First-principles data

DFT-r2SCAN run on Zr₆IrC₄ (#63) finished: colour parameter L* = 72, colour parameter a* = 2, b* = 1, C*ab = 2
DFT-r2SCAN run on Ni₄FeS₄ (#121), (001)-oriented surface, terminated by 0.5 Ni (out of 2 Ni) over 2 S finished: workfunction = 4.6 eV
DFT-r2SCAN run on Fe₂NiPt (#123) finished: saturation magnetization = 1.64 T, spin polarization P at the Fermi energy = -51 %; vs observed: Fe2NiPt (L1_0, P4/mmm): saturation magnetisation 1.66 T (film on MgO, nominal 25 at.% Ni, SQUID magnetometry)
HSE06+BSE run on SrRhO₆Cl (#149) finished: energy of the lowest optically active exciton = 2.600 eV
r2SCAN+U+rVV10 run on CsAgMnCl6 (P312) finished: cesium 5p occupation number per atom = 6.0, Cs 5p-band center vs. VBM (occupied states) = -6.74 eV, silver 4d occupation number per atom = 9.4, Ag 4d-band center vs. VBM (occupied states) = -3.87 eV, manganese 3d occupation number per atom = 5.1, Mn 3d-band center vs. VBM (occupied states) = -3.11 eV
DFT-r2SCAN run on NaBaCoH₆ (#216), Y on the Ba site (Y_Ba), site fraction 1/4 (remark: doubtful: the moment doesn't fit the electron count, so bands are partly filled on this k-mesh) finished: theoretical widest gap in the density of states around EF = 2.204 eV, theoretical ε(lowest unoccupied) − ε(highest occupied) = 0.000 eV
DFT-HSE06 run on θ-Al₂O₃ (#12), Mg on the Al site neighboring the Al vacancy (Mg_Al–V_Al) (remark: Mg_Al–v_Al(-3) may not be converged; Mg_Al–v_Al(-4) may not be converged; Mg_Al–v_Al can rearrange into a lower defect) finished: (-3/-4) thermodynamic transition level above the valence band edge = 2.77 eV, (-3/-4) thermodynamic transition level below the conduction band edge = 3.80 eV
DFT-r2SCAN run on Zr₅PdIn₄ (#123) finished: plasma frequency = 4.12 eV, root mean square (RMS) electron velocity on the Fermi surface = 4.77 ×10⁵ m/s, interconnect figure of merit ρλ = 14.5 ×10⁻¹⁶ Ω m², minimum plasma frequency = 3.06 eV, plasma frequency along the direction where it is highest = 4.56 eV, ρλ along the most favorable axis = 11.9 ×10⁻¹⁶ Ω m²
r2SCAN+SOC run on AuCu₅Sn₂ (#139), cell parameters taken from AuCu₅Ga₂ finished: N(E) within ~0.2 eV of EF = 0.248 states/eV per atom
r2SCAN+rVV10 run on iron (100) on top of zinc orthostannate (010) [spinel (110)] finished: minimum interfacial distance = 1.86 Å, dipole potential step across the interface = -0.380 eV
r2SCAN+rVV10 run on K₂Hf(OH)₆ (#148) finished: CBM effective mass = 0.48 m_0
r2SCAN+rVV10 run on C₂H₁₀N₂O₈P₂Zn₂ (#15) finished: energy above the ground-state hull = 47 meV per atom, cohesive energy = 4.35 eV atom⁻¹, crystal density = 2.71 g/cm³